Calculated properties

half-Heusler HfCoSb in F-43m
functional: revPBE
elastic modulus C<sub>33</sub>: 261 GPa
elastic modulus C<sub>44</sub>: 70.9 GPa
elastic modulus C<sub>66</sub>: 70.9 GPa